## Ca$_{4}$Hg$_{3}$Sb (I4/mmm)
DFT-r2SCAN results
unscreened intraband plasma energy: 3.77 eV
lowest volume plasmon energy E$_{p}$: 9.31 eV
negative of the ratio of the real to the imaginary part of the permittivity at 633 nm: 0.68
solar absorptance α$_{s}$ (opaque): 39 %
VLT (10 nm film): 34 %
width of the photon-energy range with hyperbolic dispersion: 0.00 eV

## BaPtSb (P6$_{3}$/mmc)
r2SCAN+rVV10 results
unscreened intraband plasma energy: 4.28 eV
unscreened plasma energy (minimum over polarisation directions): 1.14 eV
lowest volume plasmon energy E$_{p}$: 2.92 eV
optical transparency window width ΔE above the plasmon: 0.00 eV
negative of the ratio of the real to the imaginary part of the permittivity at 633 nm: 0.40
solar absorptance α$_{s}$ (opaque): 50 %

## RhIr$_{2}$Pt (Pmm2)
DFT-r2SCAN results
unscreened intraband plasma energy: 7.78 eV
unscreened plasma energy (minimum over polarisation directions): 6.99 eV
negative of the ratio of the real to the imaginary part of the permittivity at 633 nm: 0.96
solar absorptance α$_{s}$ (opaque): 18 %
VLT (10 nm film): 10 %
width of the photon-energy range with hyperbolic dispersion: 0.00 eV

## TiTaMn$_{2}$ (P4/mmm)
DFT-r2SCAN results
unscreened intraband plasma energy: 5.48 eV
lowest volume plasmon energy E$_{p}$: 16.62 eV
solar absorptance α$_{s}$ (opaque): 44 %
VLT (10 nm film): 14 %
width of the photon-energy range with hyperbolic dispersion: 0.00 eV
mean imaginary part of the interband dielectric function from 800 to 2500 nm: 18

## Mo$_{2}$Ru$_{6}$B (Fm$\bar{3}$m)
DFT-r2SCAN results
unscreened intraband plasma energy: 5.54 eV
lowest volume plasmon energy E$_{p}$: 11.43 eV
negative of the ratio of the real to the imaginary part of the permittivity at 633 nm: 0.29
solar absorptance α$_{s}$ (opaque): 30 %
VLT (10 nm film): 9 %
mean imaginary part of the interband dielectric function from 800 to 2500 nm: 66

## Ca$_{6}$Ag$_{2}$Zn (Fmmm)
DFT-r2SCAN results
unscreened intraband plasma energy: 4.20 eV
unscreened plasma energy (minimum over polarisation directions): 4.03 eV
lowest volume plasmon energy E$_{p}$: 9.89 eV
negative of the ratio of the real to the imaginary part of the permittivity at 633 nm: 2.3
solar absorptance α$_{s}$ (opaque): 27 %
VLT (10 nm film): 63 %

## NiAuSn$_{4}$ (P2$_{1}$/c)
DFT-r2SCAN results
unscreened intraband plasma energy: 4.21 eV
unscreened plasma energy (minimum over polarisation directions): 3.61 eV
lowest volume plasmon energy E$_{p}$: 13.51 eV
negative of the ratio of the real to the imaginary part of the permittivity at 633 nm: 0.44
solar absorptance α$_{s}$ (opaque): 29 %
VLT (10 nm film): 14 %

## CuNi4S8 (F-43m)
DFT-r2SCAN results
unscreened intraband plasma energy: 2.47 eV
lowest volume plasmon energy E$_{p}$: 21.51 eV
solar absorptance α$_{s}$ (opaque): 50 %
VLT (10 nm film): 30 %
mean imaginary part of the interband dielectric function from 800 to 2500 nm: 20

## TaV$_{5}$W$_{6}$ (Immm)
DFT-r2SCAN results
unscreened intraband plasma energy: 7.05 eV
unscreened plasma energy (minimum over polarisation directions): 6.72 eV
solar absorptance α$_{s}$ (opaque): 35 %
VLT (10 nm film): 18 %
width of the photon-energy range with hyperbolic dispersion: 0.00 eV
mean imaginary part of the interband dielectric function from 800 to 2500 nm: 26

## HfZr$_{2}$Zn$_{2}$ (P4/mbm)
DFT-r2SCAN results
unscreened intraband plasma energy: 3.57 eV
unscreened plasma energy (minimum over polarisation directions): 2.62 eV
lowest volume plasmon energy E$_{p}$: 16.30 eV
negative of the ratio of the real to the imaginary part of the permittivity at 633 nm: 0.17
solar absorptance α$_{s}$ (opaque): 44 %
VLT (10 nm film): 43 %

## MgHfPd$_{4}$Zn$_{2}$ (P4/mmm)
DFT-r2SCAN results
unscreened intraband plasma energy: 5.64 eV
unscreened plasma energy (minimum over polarisation directions): 3.87 eV
lowest volume plasmon energy E$_{p}$: 12.20 eV
negative of the ratio of the real to the imaginary part of the permittivity at 633 nm: 0.17
solar absorptance α$_{s}$ (opaque): 39 %
VLT (10 nm film): 36 %

## Tl$_{5}$Mg$_{3}$Br$_{12}$ (P$\bar{6}$2m)
r2SCAN+rVV10 results
unscreened intraband plasma energy: 1.20 eV
unscreened plasma energy (minimum over polarisation directions): 0.86 eV
lowest volume plasmon energy E$_{p}$: 0.71 eV
interband transition threshold: 0.84 eV
optical transparency window width ΔE above the plasmon: 0.13 eV
solar absorptance α$_{s}$ (opaque): 87 %

## MgNi2Cu3 (P6/mmm)
DFT-r2SCAN results
unscreened intraband plasma energy: 4.91 eV
unscreened plasma energy (minimum over polarisation directions): 4.53 eV
lowest volume plasmon energy E$_{p}$: 10.56 eV
negative of the ratio of the real to the imaginary part of the permittivity at 633 nm: 0.34
solar absorptance α$_{s}$ (opaque): 36 %
VLT (10 nm film): 30 %

## Ba3La3MgTe8 (R-3m)
r2SCAN+rVV10 results
unscreened intraband plasma energy: 1.93 eV
lowest volume plasmon energy E$_{p}$: 0.75 eV
optical transparency window width ΔE above the plasmon: 1.54 eV
solar absorptance α$_{s}$ (opaque): 78 %
VLT (10 nm film): 79 %
width of the photon-energy range with hyperbolic dispersion: 0.00 eV

## LaAuSi (Immm)
DFT-r2SCAN results
unscreened intraband plasma energy: 2.48 eV
unscreened plasma energy (minimum over polarisation directions): 2.38 eV
lowest volume plasmon energy E$_{p}$: 12.88 eV
solar absorptance α$_{s}$ (opaque): 50 %
VLT (10 nm film): 31 %
width of the photon-energy range with hyperbolic dispersion: 0.00 eV

## Mg$_{4}$RhPd$_{2}$Au (R$\bar{3}$m)
DFT-r2SCAN results
unscreened intraband plasma energy: 6.54 eV
unscreened plasma energy (minimum over polarisation directions): 6.41 eV
lowest volume plasmon energy E$_{p}$: 13.07 eV
negative of the ratio of the real to the imaginary part of the permittivity at 633 nm: 0.85
solar absorptance α$_{s}$ (opaque): 28 %
VLT (10 nm film): 35 %

## Y3N2S (P63/mmc)
DFT-r2SCAN results
unscreened intraband plasma energy: 3.57 eV
unscreened plasma energy (minimum over polarisation directions): 0.93 eV
lowest volume plasmon energy E$_{p}$: 14.60 eV
interband transition threshold: 0.86 eV
negative of the ratio of the real to the imaginary part of the permittivity at 633 nm: 0.42
solar absorptance α$_{s}$ (opaque): 59 %

## NaPd6Si4 (P-6m2)
DFT-r2SCAN results
unscreened intraband plasma energy: 3.64 eV
unscreened plasma energy (minimum over polarisation directions): 3.28 eV
lowest volume plasmon energy E$_{p}$: 17.50 eV
negative of the ratio of the real to the imaginary part of the permittivity at 633 nm: 0.11
solar absorptance α$_{s}$ (opaque): 41 %
VLT (10 nm film): 29 %

## LaRu$_{2}$PN (Cmcm)
DFT-r2SCAN results
unscreened intraband plasma energy: 3.69 eV
unscreened plasma energy (minimum over polarisation directions): 3.00 eV
lowest volume plasmon energy E$_{p}$: 16.73 eV
negative of the ratio of the real to the imaginary part of the permittivity at 633 nm: 0.09
solar absorptance α$_{s}$ (opaque): 42 %
VLT (10 nm film): 25 %

## Y$_{2}$PdAu (P4/mmm)
DFT-r2SCAN results
unscreened intraband plasma energy: 5.99 eV
lowest volume plasmon energy E$_{p}$: 10.95 eV
negative of the ratio of the real to the imaginary part of the permittivity at 633 nm: 0.48
solar absorptance α$_{s}$ (opaque): 38 %
VLT (10 nm film): 52 %
width of the photon-energy range with hyperbolic dispersion: 0.00 eV

## VFe$_{4}$ (I4/m)
DFT-r2SCAN results
unscreened intraband plasma energy: 4.45 eV
unscreened plasma energy (minimum over polarisation directions): 4.14 eV
lowest volume plasmon energy E$_{p}$: 7.17 eV
solar absorptance α$_{s}$ (opaque): 42 %
VLT (10 nm film): 18 %
width of the photon-energy range with hyperbolic dispersion: 0.00 eV

## Pt$_{7}$SnSi$_{2}$ (I4/mmm)
DFT-r2SCAN results
unscreened intraband plasma energy: 4.63 eV
unscreened plasma energy (minimum over polarisation directions): 4.45 eV
lowest volume plasmon energy E$_{p}$: 21.01 eV
solar absorptance α$_{s}$ (opaque): 41 %
VLT (10 nm film): 19 %
width of the photon-energy range with hyperbolic dispersion: 0.00 eV

## Mg5HfPt6 (Cmmm)
DFT-r2SCAN results
unscreened intraband plasma energy: 5.44 eV
unscreened plasma energy (minimum over polarisation directions): 3.77 eV
lowest volume plasmon energy E$_{p}$: 16.00 eV
negative of the ratio of the real to the imaginary part of the permittivity at 633 nm: 0.57
solar absorptance α$_{s}$ (opaque): 33 %
VLT (10 nm film): 27 %

## Nb$_{3}$Ru$_{4}$Zn (I4/mmm)
DFT-r2SCAN results
unscreened intraband plasma energy: 3.11 eV
unscreened plasma energy (minimum over polarisation directions): 2.04 eV
lowest volume plasmon energy E$_{p}$: 13.25 eV
solar absorptance α$_{s}$ (opaque): 41 %
VLT (10 nm film): 10 %
width of the photon-energy range with hyperbolic dispersion: 0.00 eV

## Ta5Cr4Ru (P4/mmm)
DFT-r2SCAN results
unscreened intraband plasma energy: 4.60 eV
unscreened plasma energy (minimum over polarisation directions): 3.33 eV
lowest volume plasmon energy E$_{p}$: 22.65 eV
solar absorptance α$_{s}$ (opaque): 41 %
VLT (10 nm film): 17 %
width of the photon-energy range with hyperbolic dispersion: 0.00 eV

## Ta$_{4}$CrMn (P4/mmm)
DFT-r2SCAN results
unscreened intraband plasma energy: 5.53 eV
unscreened plasma energy (minimum over polarisation directions): 4.16 eV
lowest volume plasmon energy E$_{p}$: 22.11 eV
solar absorptance α$_{s}$ (opaque): 40 %
VLT (10 nm film): 13 %
width of the photon-energy range with hyperbolic dispersion: 0.00 eV

## Ta$_{2}$Ru$_{5}$Ge (Pbam)
DFT-r2SCAN results
unscreened intraband plasma energy: 3.18 eV
unscreened plasma energy (minimum over polarisation directions): 2.43 eV
solar absorptance α$_{s}$ (opaque): 44 %
VLT (10 nm film): 16 %
width of the photon-energy range with hyperbolic dispersion: 0.00 eV
mean imaginary part of the interband dielectric function from 800 to 2500 nm: 37

## SrAg$_{5}$Sn$_{2}$ (Immm)
DFT-r2SCAN results
unscreened intraband plasma energy: 4.98 eV
unscreened plasma energy (minimum over polarisation directions): 4.71 eV
lowest volume plasmon energy E$_{p}$: 7.95 eV
negative of the ratio of the real to the imaginary part of the permittivity at 633 nm: 0.52
solar absorptance α$_{s}$ (opaque): 36 %
VLT (10 nm film): 35 %

## Pd2AuAs (Cmcm)
DFT-r2SCAN results
unscreened intraband plasma energy: 4.18 eV
unscreened plasma energy (minimum over polarisation directions): 3.68 eV
negative of the ratio of the real to the imaginary part of the permittivity at 633 nm: 0.26
solar absorptance α$_{s}$ (opaque): 39 %
VLT (10 nm film): 28 %
width of the photon-energy range with hyperbolic dispersion: 0.00 eV

## SrRh$_{6}$Ge$_{3}$Si (P$\bar{6}$m2)
DFT-r2SCAN results
unscreened intraband plasma energy: 3.26 eV
lowest volume plasmon energy E$_{p}$: 17.22 eV
solar absorptance α$_{s}$ (opaque): 44 %
VLT (10 nm film): 23 %
width of the photon-energy range with hyperbolic dispersion: 0.00 eV
mean imaginary part of the interband dielectric function from 800 to 2500 nm: 35

## Nb$_{3}$Rh$_{3}$Pd$_{2}$ (Immm)
DFT-r2SCAN results
unscreened intraband plasma energy: 4.69 eV
unscreened plasma energy (minimum over polarisation directions): 3.13 eV
lowest volume plasmon energy E$_{p}$: 9.64 eV
solar absorptance α$_{s}$ (opaque): 35 %
VLT (10 nm film): 12 %
width of the photon-energy range with hyperbolic dispersion: 0.00 eV

## CaYMgAl (F-43m)
DFT-r2SCAN results
unscreened intraband plasma energy: 2.78 eV
lowest volume plasmon energy E$_{p}$: 11.69 eV
negative of the ratio of the real to the imaginary part of the permittivity at 633 nm: 0.15
solar absorptance α$_{s}$ (opaque): 43 %
VLT (10 nm film): 27 %
mean imaginary part of the interband dielectric function from 800 to 2500 nm: 36